r2SCAN gives HfZrTiNi$_3$PdAs$_4$ (space group Pm, no. 6) a 4p-projected local density of states at the Fermi level per eV per arsenic atom of 0.064.

r2SCAN predicts that TiV6Al2 (space group C2/m) has a 3d-projected local density of states at the Fermi level per eV per titanium atom of 0.36, a 3d-projected local density of states at the Fermi level per eV per vanadium atom of 0.62 and a 3p-projected local density of states at the Fermi level per eV per aluminum atom of 0.15.

r2SCAN predicts that Zr$_2$CuAs$_4$ (space group P-4m2, no. 115) has a 4d-projected local density of states at the Fermi level per eV per zirconium atom of 0.28, a 3d-projected local density of states at the Fermi level per eV per copper atom of 0.062, a 4s-projected local density of states at the Fermi level per eV per arsenic atom of 0.023 and a 4p-projected local density of states at the Fermi level per eV per arsenic atom of 0.16.

r2SCAN gives NbNiIrAl (space group I-4m2, no. 119) a 4d-projected local density of states at the Fermi level per eV per niobium atom of 0.18, a 3d-projected local density of states at the Fermi level per eV per nickel atom of 0.18, a 5d-projected local density of states at the Fermi level per eV per iridium atom of 0.067 and a 3p-projected local density of states at the Fermi level per eV per aluminum atom of 0.067.

r2SCAN predicts that TiMnPd$_{14}$ (space group P4/mmm, no. 123) has a 3d-projected local density of states at the Fermi level per eV per titanium atom of 0.35, a 3d-projected local density of states at the Fermi level per eV per manganese atom of 0.13 and a 4d-projected local density of states at the Fermi level per eV per palladium atom of 0.87.

r2SCAN gives Co$_2$SnGe (space group P2$_1$/c, no. 14) a 3d-projected local density of states at the Fermi level per eV per cobalt atom of 0.94, a 5s-projected local density of states at the Fermi level per eV per tin atom of 0.037, a 5p-projected local density of states at the Fermi level per eV per tin atom of 0.24, a 4s-projected local density of states at the Fermi level per eV per germanium atom of 0.039 and a 4p-projected local density of states at the Fermi level per eV per germanium atom of 0.20.

r2SCAN gives AgBi2IrO6 (space group R3) a 4d-projected local density of states at the Fermi level per eV per silver atom of 0.060, a 6s-projected local density of states at the Fermi level per eV per bismuth atom of 0.033, a 6p-projected local density of states at the Fermi level per eV per bismuth atom of 0.027, a 5d-projected local density of states at the Fermi level per eV per iridium atom of 0.59 and a 2p-projected local density of states at the Fermi level per eV per oxygen atom of 0.11.

r2SCAN gives Zr3Fe2Cu2P4 (space group P-3m1) a 4d-projected local density of states at the Fermi level per eV per zirconium atom of 0.52, a 3d-projected local density of states at the Fermi level per eV per iron atom of 0.85, a 3d-projected local density of states at the Fermi level per eV per copper atom of 0.059 and a 3p-projected local density of states at the Fermi level per eV per phosphorus atom of 0.066.

r2SCAN predicts that Zr$_2$AgAl$_3$ (space group R-3m, no. 166) has a 4d-projected local density of states at the Fermi level per eV per zirconium atom of 1.03, a 4d-projected local density of states at the Fermi level per eV per silver atom of 0.073 and a 3p-projected local density of states at the Fermi level per eV per aluminum atom of 0.18.

r2SCAN gives ScTi$_2$Nb (space group P4/mmm, no. 123) a 3d-projected local density of states at the Fermi level per eV per scandium atom of 1.32, a 3d-projected local density of states at the Fermi level per eV per titanium atom of 1.61 and a 4d-projected local density of states at the Fermi level per eV per niobium atom of 0.58.

r²SCAN+rVV10 predicts that Ba2IrPtN (space group P4/mmm) has a 5d-projected local density of states at the Fermi level per eV per barium atom of 0.14, a 5d-projected local density of states at the Fermi level per eV per iridium atom of 0.37, a 5d-projected local density of states at the Fermi level per eV per platinum atom of 0.064 and a 2p-projected local density of states at the Fermi level per eV per nitrogen atom of 0.22.

r²SCAN+rVV10 predicts that Ba$_3$SbO (space group Pm-3m, no. 221) has a 5d-projected local density of states at the Fermi level per eV per barium atom of 0.78, a 5s-projected local density of states at the Fermi level per eV per antimony atom of 0.008, a 5p-projected local density of states at the Fermi level per eV per antimony atom of 0.085 and a 2p-projected local density of states at the Fermi level per eV per oxygen atom of 0.015.

r2SCAN predicts that Sr$_4$Pd (space group Pm-3m, no. 221) has a 4d-projected local density of states at the Fermi level per eV per strontium atom of 0.66 and a 4d-projected local density of states at the Fermi level per eV per palladium atom of 0.046.

r2SCAN predicts that Zr$_3$IrCu$_2$Al$_3$ (space group P-62m, no. 189) has a 4d-projected local density of states at the Fermi level per eV per zirconium atom of 1.24, a 5d-projected local density of states at the Fermi level per eV per iridium atom of 0.44, a 3d-projected local density of states at the Fermi level per eV per copper atom of 0.21 and a 3p-projected local density of states at the Fermi level per eV per aluminum atom of 0.46.

r2SCAN gives V$_6$WMo$_5$ (space group Immm, no. 71) a 3d-projected local density of states at the Fermi level per eV per vanadium atom of 0.60, a 5d-projected local density of states at the Fermi level per eV per tungsten atom of 0.48 and a 4d-projected local density of states at the Fermi level per eV per molybdenum atom of 0.45.

r2SCAN gives Ti$_2$CrRh$_9$ (space group P4/mmm, no. 123) a 3d-projected local density of states at the Fermi level per eV per titanium atom of 0.50, a 3d-projected local density of states at the Fermi level per eV per chromium atom of 1.11 and a 4d-projected local density of states at the Fermi level per eV per rhodium atom of 0.67.

r²SCAN+rVV10 predicts that Sr$_2$LaGaO (space group P4/mmm, no. 123) has a 4d-projected local density of states at the Fermi level per eV per strontium atom of 0.20, a 5d-projected local density of states at the Fermi level per eV per lanthanum atom of 0.34, a 4f-projected local density of states at the Fermi level per eV per lanthanum atom of 0.031, a 4s-projected local density of states at the Fermi level per eV per gallium atom of 0.002, a 4p-projected local density of states at the Fermi level per eV per gallium atom of 0.23 and a 2p-projected local density of states at the Fermi level per eV per oxygen atom of 0.003.

r²SCAN+rVV10 gives Fr$_2$Te$_2$Se$_3$ (space group C2/m, no. 12) a 5s-projected local density of states at the Fermi level per eV per tellurium atom of 0.004, a 5p-projected local density of states at the Fermi level per eV per tellurium atom of 0.12 and a 4p-projected local density of states at the Fermi level per eV per selenium atom of 0.071.

r²SCAN+rVV10 predicts that Hg$_5$Sb$_2$Br$_5$ (space group P-1, no. 2) has a 5d-projected local density of states at the Fermi level per eV per mercury atom of 0.005, a 5s-projected local density of states at the Fermi level per eV per antimony atom of 0.037, a 5p-projected local density of states at the Fermi level per eV per antimony atom of 0.22 and a 4p-projected local density of states at the Fermi level per eV per bromine atom of 0.042.

r2SCAN gives YbRhB$_4$ (space group Pbam, no. 55) a 5d-projected local density of states at the Fermi level per eV per ytterbium atom of 0.14, a 4f-projected local density of states at the Fermi level per eV per ytterbium atom of 1.26, a 4d-projected local density of states at the Fermi level per eV per rhodium atom of 0.51 and a 2p-projected local density of states at the Fermi level per eV per boron atom of 0.16.

r2SCAN predicts that TaNiRh2 (space group P4/mmm) has a 5d-projected local density of states at the Fermi level per eV per tantalum atom of 0.13, a 3d-projected local density of states at the Fermi level per eV per nickel atom of 0.50 and a 4d-projected local density of states at the Fermi level per eV per rhodium atom of 0.37.

r2SCAN predicts that GdCdGa (space group P-62m, no. 189) has a 5d-projected local density of states at the Fermi level per eV per gadolinium atom of 0.22, a 4f-projected local density of states at the Fermi level per eV per gadolinium atom of 0.011, a 4d-projected local density of states at the Fermi level per eV per cadmium atom of 0.004, a 4s-projected local density of states at the Fermi level per eV per gallium atom of 0.002 and a 4p-projected local density of states at the Fermi level per eV per gallium atom of 0.095.

r²SCAN+rVV10 gives SrCaIrAl (space group R3m, no. 160) a 4d-projected local density of states at the Fermi level per eV per strontium atom of 0.55, a 3d-projected local density of states at the Fermi level per eV per calcium atom of 0.33, a 5d-projected local density of states at the Fermi level per eV per iridium atom of 0.34 and a 3p-projected local density of states at the Fermi level per eV per aluminum atom of 0.46.

r2SCAN predicts that La$_3$Ir$_2$Pd$_2$Sn$_4$ (space group Immm, no. 71) has a 5d-projected local density of states at the Fermi level per eV per lanthanum atom of 0.82, a 4f-projected local density of states at the Fermi level per eV per lanthanum atom of 0.087, a 5d-projected local density of states at the Fermi level per eV per iridium atom of 0.35, a 4d-projected local density of states at the Fermi level per eV per palladium atom of 0.18, a 5s-projected local density of states at the Fermi level per eV per tin atom of 0.017 and a 5p-projected local density of states at the Fermi level per eV per tin atom of 0.42.